compound	space group	case	functional	remark	result
GeNb2Ru2Si	#26	-	PET-OMat-S (machine-learned potential)	-	compression modulus 211 GPa
ZnAs2Cl2	P-3m1	(0001) surface	r2SCAN+rVV10	-	E_surf 0.12 J/m^2
Rb3S2TaTe2	#42	-	r2SCAN+rVV10	-	electron DOS effective mass 1.2 m_0; effective DOS Nc (T = 300 K) 3.3e+19 cm⁻³; ΔE to next CB 0.19 eV; effective mass of holes 1.1 m_0; hole density-of-states effective mass 1.8 m_0; effective valence band density of states (300 K) 6e+19 cm⁻³
Ba2BiO6Sc	#148	-	r²SCAN	doubtful: the cell is unstable against strain in DFT	G_VRH 88.52 GPa; Hill-averaged Young's modulus 218.7 GPa; elastic stiffness c11 254.9 GPa; elastic stiffness c12 78.39 GPa; elastic stiffness c13 79.76 GPa; elastic stiffness c33 253.5 GPa
augelite Al2H3O7P	-	-	r²SCAN	-	calculated electronic band gap 6.19 eV
TlHCO2	#52	-	r²SCAN	-	E_form -0.94 eV/atom
Na2Lu2B2TeO10	P21/c	-	r²SCAN	-	frequency of the strongest IR mode 1379 cm^-1; intensity of the strongest infrared line 2950 km/mol; sum of infrared (IR) band intensities 12484 km/mol; maximum polar-mode LO frequency ωLO 1469 cm^-1
Tl3Pu2ZrTe6	C2/m	-	r2SCAN+rVV10	-	convex hull distance ΔE_hull 12 meV per atom; cohesive energy 3.91 eV/atom; ρ_calc 8.00 g/cc; formation energy with SOC -0.901 eV/atom
I4NpRb	#2	-	r2SCAN+rVV10	-	average volume per atom 47.8 Å3/atom
AgMo2O13P3	#14	-	r2SCAN+U	-	dE_g/dP -7.5 meV/GPa; calculated bandgap volume deformation potential αV 0.44 eV; calculated hydrostatic deformation potential of the lowest direct gap (dE/d ln V) -1.63 eV; volume dependence of the magnetic moment, ∂ln m/∂ln V 0.07; modulus of hydrostatic compression 59.3 GPa
NaTmS2(10-14) covered by InGaN2(100) [wurtzite (11-20)]	-	-	r2SCAN+rVV10	-	W_sep 1.98 J/m^2; shortest interatomic distance across the interface 2.23 Å; potential step due to the interface dipole 0.392 eV
KPtO6I	P312	-	HSE06+BSE	-	optical gap (lowest bright exciton) 2.774 eV
MoO8TiY2	#82	-	r²SCAN	-	frequency of the most intense Raman mode 882 cm^-1; percentage of the total Raman spectral area in the strongest line 42; differential Raman cross section per unit volume of the strongest line 850 ×10⁻⁹ per cm per sr; total Raman scattering efficiency S 2000 ×10⁻⁹ per cm per sr; isotropic average of the electronic dielectric tensor 4.61
Ca3Hf4O12Sr	#6	-	r2SCAN shifted to the HSE06 gap	-	direct absorption onset at α = 1 μm⁻¹ 6.20 eV; calculated absorption onset energy minus bandgap 0.13 eV; direct absorption onset at α = 10 μm⁻¹ 6.48 eV; α_direct at λ = 589 nm 0.00 per μm; ideal solar cell efficiency for a 0.5 μm thick absorber with direct absorption only 0.0 %
In4MnS8Zn	#8	-	r2SCAN+rVV10	-	E_form -0.83 eV/atom
CaO4PdSc	#15	-	r²SCAN	-	average Bader volume of Ca 11.8 Å^3; average Bader volume of Pd 13.5 Å^3; average Bader volume of Sc 8.4 Å^3; average Bader volume of O 13.7 Å^3
HfMoRhZr	#99	-	r²SCAN	-	hyperbolic bandwidth 0.00 eV; interband ε2 averaged over 800–2500 nm 49
CdO4Zn3	#156	-	r²SCAN	-	mean force-constant self-term for Cd 181 N/m; mean force-constant self-term for Zn 162 N/m; mean force-constant self-term for O 185 N/m
Ca2Rh3Si5	#15	-	r²SCAN	-	400–700 nm absorption cross section per volume of a sphere in water in the small-particle limit 18 μm²/μm³; 700–1350 nm absorption cross section per volume of a sphere in water in the small-particle limit 6.0 μm²/μm³
NbRh	P4/mmm	+1.2% shear strain between [100] and [001]	HSE	-	lowest zone-centre optic mode frequency (negative when imaginary) 157.0 cm^-1
wurtzite-stannite CdCu2GeS4	-	-	r²SCAN	signs depend on the cell's orientation	lattice contribution to the linear electro-optic coefficient r33 -0.89 pm/V; lattice contribution to the linear electro-optic coefficient r23 1.12 pm/V; lattice contribution to the linear electro-optic coefficient r42 0.53 pm/V; lattice contribution to the linear electro-optic coefficient r51 0.57 pm/V; lattice contribution to the linear electro-optic coefficient r13 0.30 pm/V
Sn4TaTi	#140	-	r²SCAN	-	average Bader volume of Ti 12.5 Å^3; average Bader volume of Ta 18.2 Å^3; average Bader volume of Sn 26.1 Å^3
C6H4N2O4	#14	-	r2SCAN with spin–orbit coupling	-	valence-band spin splitting 0.00 meV; valence-band linear Rashba/Dresselhaus spin-splitting coefficient 0.00 eV Å; conduction-band spin splitting 0.00 meV; k-linear conduction-band spin-splitting coefficient 0.00 eV Å
a-SiO2 on top of gallium nitride	-	-	r²SCAN	a learned potential made the glass	gate dielectric density 2.308 g/cc; ε∞ of the gate dielectric 2.179